Computed values

r²SCAN run on Yb₂Cd(BO₃)₂ (C2/m) finished: ΔH_f = -2.62 eV/atom
MACE-MPA-0 (machine-learned potential) run on Zr₃Ni₃Ge₂Si (P-62m) finished: ΔH_f = -0.77 eV/atom
r2SCANh run on TlPbCuAs₂S₅ (P-1) finished: ΔH_f = -0.38 eV/atom
GGA-PBEsol run on ordered Ta₂.₅Nb₀.₅S₄ (Pm) finished: ΔH_f = -1.15 eV/atom